Simulation summary

TlInPaCl6 (P-31c) was studied in r²SCAN+rVV10, where its convex hull distance ΔE_hull equals 36 meV/atom, its cohesive energy per atom equals 3.94 eV atom⁻¹, its density equals 4.16 g/cm3 and its energy of formation including the spin-orbit interaction equals -1.724 eV atom⁻¹.